Simulation summary

Calculations on cubic Sr4Sb6O19 (space group I23) with r2SCAN meta-GGA yield a dimensionless Fröhlich coupling strength for electrons of 2.05, an electron polaron binding energy of 118 meV, a polaronic electron mass of 0.58 m₀, a hole Fröhlich coupling constant of 15.7 and an average ħω_LO of 56 meV.
Calculations on monoclinic Zn5S3Se2 (space group C2) with DFT (PBEsol) yield a ⟨ε∞⟩ of 6.611 and a directionally averaged long-wavelength refractive index of 2.571.
Calculations on hexagonal Pt2GaSn (space group P-6m2) with r2SCAN meta-GGA yield a mean Bader effective charge QB of Pt of -0.88 e, a mean Bader effective charge QB of Ga of 0.77 e and a mean Bader effective charge QB of Sn of 0.99 e.
Calculations on monoclinic RbK2NpF6 (space group P2_1/c) with r2SCAN meta-GGA yield a minimum Np–F interatomic distance of 2.30 Å, a minimum K–F interatomic distance of 2.60 Å and a minimum Rb–F interatomic distance of 2.68 Å.
With optB88-vdW, we obtain for monoclinic LiCrGe2O6 (space group P2_1/c) (remark: in its own antiferromagnetic order) a net magnetic moment μ of 0.00 Bohr magnetons per atom.
Calculations on PuO (space group R-3m) with DFT (PBEsol) (remark: doubtful) yield a density of states N(E) averaged over approximately EF ± 0.4 eV of 1.662 states/eV per atom.
Calculations on triclinic C32H34 (space group P-1) with r2SCAN+rVV10 shifted to the HSE06 gap yield a refractive index (589 nm, 31° from c) of 1.71, a n(589 nm) at 7° from the b axis of 1.82 and a principal refractive index at 589 nm (26° from a) of 1.85.
Calculations on tetragonal RuGa3 (space group P4_2/mnm) (at 600 K) with r2SCAN meta-GGA yield an a-axis κph within one 100 nm crystallite of 2.2 W m-1 K-1, an intragrain lattice thermal conductivity along b for a grain size of 100 nm of 2.2 W m-1 K-1 and an intragrain lattice thermal conductivity along c for a grain size of 100 nm of 2.0 W m-1 K-1.
With r2SCAN meta-GGA, we obtain for La6Ir2O (space group P21/c) a mean Bader effective charge QB of La of 1.00 e, a mean Bader effective charge QB of Ir of -2.29 e and a mean Bader effective charge QB of O of -1.44 e.
With DFT (PBEsol), we obtain for the (11-20) face of trigonal Th2N2Se (space group P-3m1) (6.0 Å film) a conduction band minimum below the vacuum level of 2.54 eV.
Calculations on BaPtS3 (space group P63/mmc) with r2SCAN meta-GGA yield an energy separation ΔE to the next valence band of 0.11 eV.
Calculations on MnFeZn2 (space group I4/mmm) with r2SCAN + SOC yield a magnetic anisotropy constant K of 1.69 MJ/m³, a magnetocrystalline energy of 0.28 meV per magnetic atom, a μ₀H_K of 3.3 T, a magnetic hardness parameter of 1.12, an upper bound on (BH)_max of 335 kJ/m³ and a μ₀M_spin of 1.30 T.
With r2SCAN meta-GGA, we obtain for monoclinic RbPrBeF6 (space group P2_1/m) (remark: 4f levels left out) an energy above hull (E_hull) of 2 meV per atom and a crystallographic density Dx of 4.31 g cm⁻³.
With r2SCAN meta-GGA, we obtain for orthorhombic Bi2GeO5 (space group Cmc2_1) a Vzz at the Bi nucleus of -45.5 ×10²¹ V/m², a Bi quadrupolar asymmetry parameter ηQ of 0.47, a magnitude of e²qQ/h at the Bi site of 464 MHz, a highest nuclear quadrupole resonance frequency of bismuth of 75.9 MHz, a Vzz at the Ge nucleus of -10.5 ×10²¹ V/m² and a Ge quadrupolar asymmetry parameter ηQ of 0.56.
Calculations on a neutral hafnium antisite on the zirconium site (Hf_{Zr}) (next to 6 Se) in monoclinic HfZrSe3Te (space group C2/m) (36-atom cell, from the pure elements) with r2SCAN+D3(BJ) yield a formation energy of 0.10 eV.
With r2SCAN meta-GGA, we obtain for monoclinic Y2Ag2SeSTe2 (space group Cm) a ΔH_mix relative to YAgSeTe (R-3m) and YAgSTe (R-3m) of 8.716 meV per atom.